Calculated properties

At the PBEsol level, BiCdO2Cl (No. 11) shows an energy of formation of -1.24 eV/atom. According to r²SCAN+DMFT at 600 K with a fixed double counting, paramagnetic, NiPd7 (No. 225) (double counting: fixed, bands: r2scan, kelvin: 600) has a paramagnet's gap by DMFT of 0.0 eV, a paramagnet's largest lasting local moment along one axis by DMFT of 0.84 μB and a largest instantaneous local moment along one axis by DMFT of 1.03 μB. According to r²SCAN and r²SCAN+rVV10, MgCdSe2 (I-42d) (remark: signs depend on the cell's orientation) has an electrons' part of the Pockels coefficient (r63) of -1.92 pm/V and an electrons' part of the Pockels coefficient (r41) of -1.92 pm/V. According to r²SCAN, RbBa4F10 (No. 139) has an energy of formation of -3.70 eV/atom. According to PBEsol+DMFT, B2 RhAl (uniaxial [110] strain of +1%) has a largest lasting moment of a d shell in the paramagnet of 0.055 μB, a largest instantaneous moment of a d shell of 1.122 μB and a mass enhancement of the quasiparticles of 1.071. According to r²SCAN, CdBeSe2 (Pna21) (at 600 K) has a lattice thermal conductivity (a) of 2.7 W/(m K), a lattice thermal conductivity (b) of 3.2 W/(m K) and a lattice thermal conductivity (c) of 3.0 W/(m K). At the r²SCAN level, Ti3Ga5 (No. 47) shows a lowest optical phonon at the zone centre (negative if imaginary) of 107.3 cm⁻¹. According to r²SCAN, TaMoN (No. 129) has a bulk modulus of 323 GPa. According to rev-vdW-DF2, a neutral Y-on-Lu antisite (Y_Lu) in YLuO3 (No. 161) (relative to the pure elements, supercell of 30 atoms) (remark: doubtful: it includes the strain energy of another functional's geometry) has a defect formation energy of 0.00 eV. At the r²SCAN with spin–orbit coupling level, electrons as charge carriers in ScB3O6 (No. 5) shows a Seebeck coefficient at 300 K (doping 1e+18 per cm³) of -656 μV/K, a Seebeck coefficient at 300 K (doping 1e+19 per cm³) of -458 μV/K, a Seebeck coefficient at 300 K (doping 1e+20 per cm³) of -261 μV/K and a Seebeck coefficient at 300 K (doping 1e+21 per cm³) of -79 μV/K. At the PET-OMat-S (machine-learned potential) level, ScRhNiCu (No. 216) shows an energy of formation of -0.39 eV/atom. According to r²SCAN+rVV10, ordered Hg0.8Zn0.2Te (No. 166) (remark: doubtful: it includes the strain energy of another functional's geometry) has an energy of formation of -0.08 eV/atom. At the r²SCAN level, Ta3Fe7NiPt (No. 156) shows an electrons per atom (filled shells, Ta 5d) of 4.1, a band centre from the Fermi level (filled shells, Ta 5d) of -2.67 eV, an electrons per atom (filled shells, Fe 3d) of 6.8, a band centre from the Fermi level (filled shells, Fe 3d) of -2.64 eV, an electrons per atom (filled shells, Ni 3d) of 8.8 and a band centre from the Fermi level (filled shells, Ni 3d) of -2.47 eV. At the r²SCAN level, Sr2Au4In2Ga (I4/mmm) shows a mean Bader basin volume (Sr) of 19.1 Å³, a mean Bader basin volume (Au) of 29.2 Å³, a mean Bader basin volume (In) of 23.6 Å³ and a mean Bader basin volume (Ga) of 15.4 Å³. At the r²SCAN level, GaAlS3 (No. 9) shows a hole mass (harmonic mean over directions) of 1.433 m_e. At the r²SCAN+rVV10 with HSE06 band edges level, C substituting for As (C_As) in Ca8AsP3I4 (No. 166) shows a unpaired electrons (charge +1) of 2, a unpaired electrons (charge 0) of 1 and a unpaired electrons (charge -1) of 0.00. According to PBEsol, IrAsTe (No. 29) (uniaxial [010] strain of -0.75%) has a mean electron mass of 0.65 m_e. According to HSE06 with spin–orbit coupling, the In0.125Al0.375Ga0.5N/GaN interface grown on GaN(10−10) has a theoretical first layer's gap of 3.269 eV and a theoretical second layer's gap of 3.222 eV. At the r²SCAN level, Cu4Zr7S16 (No. 160) shows an energy above hull of 0.0 meV/atom, a cohesive energy of 5.27 eV/atom and a density of 4.10 g/cm³. According to r²SCAN, an Au/BeTe (001) Schottky contact has an interface energy of 0.784 J/m². At the r²SCAN level, Sc2RuAl3 (No. 194) shows a resistivity times mean free path along worst axis of 26.3 ×10⁻¹⁶ Ω m² and a spin polarisation of current of 7 %. According to r²SCAN, CaPd2Zn9 (No. 141) has a colour CIELAB (L*) of 88, a colour CIELAB (a*) of 0.00, a colour CIELAB (b*) of 11 and a colour CIELAB (C*) of 11. According to r²SCAN, FeIr5 (P4/mmm) has a shear modulus of 198 GPa, a Young's modulus of 495 GPa, a Poisson ratio of 0.25, a density of 20.3 g/cm³, a hydrostatic bulk modulus of 326 GPa and a universal anisotropy index of 0.22. At the r²SCAN+rVV10 level, Rb2PaBr4Cl2 (No. 12) shows an electron mass (along b) of 3.3 m_e and an electron mass (along a) of 22 m_e.